DFT results

C30H22N4O8 (P-1) was studied in r2SCAN+rVV10, where its elastic constant C44 equals 9.1 GPa, its elastic constant C55 equals 12.0 GPa, its elastic constant C66 equals 6.9 GPa, its elastic constant C14 equals -3.6 GPa, its elastic constant C15 equals 3.0 GPa and its elastic constant C16 equals -3.0 GPa.
C3H5ClN2O (P21/c) was studied in r2SCAN+rVV10, where its elastic constant C44 equals 10.9 GPa, its elastic constant C55 equals 11.9 GPa, its elastic constant C66 equals 8.0 GPa, its elastic constant C15 equals -1.9 GPa, its elastic constant C25 equals 1.7 GPa and its elastic constant C35 equals -9.0 GPa.